Computed values

HSE06 with spin–orbit coupling predicts that Y2S3 (Pnma) has a undoped Seebeck coefficient (900 K) of -398 μV/K.
HSE06 with spin–orbit coupling gives LaAsP4 (P2_1/m) a undoped Seebeck coefficient (300 K) of -426 μV/K, a undoped Seebeck coefficient (600 K) of -236 μV/K and a undoped Seebeck coefficient (900 K) of -181 μV/K.
r²SCAN with spin–orbit coupling predicts that Hg3TeS2 (Cc) (remark: The undoped crystal's own electrons and holes change the coefficient by 10 μV/K or more up to 10¹⁹ per cm³ at 300 K, up to 10²⁰ at 600 K and up to 10²⁰ at 900 K, and the second set's often at heavier doping and lower temperature too. Those values, of which some even have their sign reversed, hang on the gap, and on giving electrons and holes the same relaxation time. r2SCAN usually makes a gap too narrow) has a undoped Seebeck coefficient (300 K) of -68 μV/K, a undoped Seebeck coefficient (600 K) of -58 μV/K and a undoped Seebeck coefficient (900 K) of -53 μV/K.
HSE06 with spin–orbit coupling gives ordered Ba0.5Sr0.5As (P-62m) a undoped Seebeck coefficient (600 K) of -392 μV/K and a undoped Seebeck coefficient (900 K) of -351 μV/K.
HSE06 with spin–orbit coupling predicts that ordered AgIn0.5Ga0.5Se2 (I-4) has a undoped Seebeck coefficient (a, 600 K) of -724 μV/K, a undoped Seebeck coefficient (a, 900 K) of -489 μV/K, a undoped Seebeck coefficient (c, 600 K) of -684 μV/K and a undoped Seebeck coefficient (c, 900 K) of -479 μV/K.
HSE06 with spin–orbit coupling predicts that parkerite-type Pd3Bi2Se2 has a undoped Seebeck coefficient (300 K) of -5 μV/K, a undoped Seebeck coefficient (600 K) of -8 μV/K and a undoped Seebeck coefficient (900 K) of -10 μV/K.
HSE06 with spin–orbit coupling predicts that As2Te2S (P-1) has a undoped Seebeck coefficient (600 K) of -350 μV/K and a undoped Seebeck coefficient (900 K) of -285 μV/K.
HSE06 with spin–orbit coupling predicts that Bi4GeTe6S (P-3m1) has a undoped Seebeck coefficient (600 K) of -33 μV/K.
r²SCAN with spin–orbit coupling gives Ca2BiIrO8 (Cmmm) (remark: The undoped crystal's own electrons and holes change the coefficient by 10 μV/K or more up to 10¹⁹ per cm³ at 600 K and up to 10²⁰ at 900 K, and the second set's often at heavier doping and lower temperature too. Those values hang on the gap, and on giving electrons and holes the same relaxation time. r2SCAN usually makes a gap too narrow. HSE06 gives these bands a gap of 1.25 eV) a undoped Seebeck coefficient (300 K) of 283 μV/K, a undoped Seebeck coefficient (600 K) of 249 μV/K and a undoped Seebeck coefficient (900 K) of 205 μV/K.
r²SCAN with spin–orbit coupling predicts that La2OTe2 (Ibam) (remark: The undoped crystal's own electrons and holes change the coefficient by 10 μV/K or more up to 10¹⁸ per cm³ at 600 K and up to 10¹⁹ at 900 K, and the second set's often at heavier doping and lower temperature too. Those values, of which some even have their sign reversed, hang on the gap, and on giving electrons and holes the same relaxation time. r2SCAN usually makes a gap too narrow. HSE06 gives these bands a gap of 0.59 eV) has a undoped Seebeck coefficient (300 K) of -37 μV/K, a undoped Seebeck coefficient (600 K) of -49 μV/K and a undoped Seebeck coefficient (900 K) of -56 μV/K.
r²SCAN with spin–orbit coupling predicts that Ta2PdS6 (C2/m) (remark: The undoped crystal's own electrons and holes change the coefficient by 10 μV/K or more up to 10²⁰ per cm³ at 300 K, up to 10²⁰ at 600 K and up to 10²⁰ at 900 K, and the second set's often at heavier doping and lower temperature too. Those values, of which some even have their sign reversed, hang on the overlap, and on giving electrons and holes the same relaxation time. r2SCAN can close a real gap. HSE06 gives these bands a gap of 0.32 eV) has a undoped Seebeck coefficient (third, 300 K) of -69 μV/K, a undoped Seebeck coefficient (third, 600 K) of -126 μV/K and a undoped Seebeck coefficient (third, 900 K) of -136 μV/K.
HSE06 with spin–orbit coupling predicts that AgBi2Se3Cl (P21/m) has a undoped Seebeck coefficient (600 K) of -1 μV/K and a undoped Seebeck coefficient (900 K) of 48 μV/K.
r²SCAN with spin–orbit coupling gives Ba2YAg5S6 (C2/m) a undoped Seebeck coefficient (best conducting, 900 K) of -596 μV/K and a undoped Seebeck coefficient (second, 900 K) of -614 μV/K.
HSE06 with spin–orbit coupling gives cubic BP a undoped Seebeck coefficient (900 K) of -69 μV/K.
HSE06 with spin–orbit coupling predicts that MgHg2Te3 (Cmc21) has a undoped Seebeck coefficient (a, 600 K) of -511 μV/K, a undoped Seebeck coefficient (a, 900 K) of -340 μV/K, a undoped Seebeck coefficient (b, 600 K) of -507 μV/K, a undoped Seebeck coefficient (b, 900 K) of -338 μV/K, a undoped Seebeck coefficient (c, 600 K) of -580 μV/K and a undoped Seebeck coefficient (c, 900 K) of -377 μV/K.
r²SCAN with spin–orbit coupling gives Rb2Pd3S4 (Fmmm) (remark: The undoped crystal's own electrons and holes change the coefficient by 10 μV/K or more up to 10¹⁸ per cm³ at 900 K, and the second set's often at heavier doping and lower temperature too. Those values hang on the gap, and on giving electrons and holes the same relaxation time. r2SCAN usually makes a gap too narrow. HSE06 gives these bands a gap of 2.20 eV) a undoped Seebeck coefficient (a, 900 K) of -558 μV/K, a undoped Seebeck coefficient (b, 900 K) of -701 μV/K and a undoped Seebeck coefficient (c, 900 K) of -643 μV/K.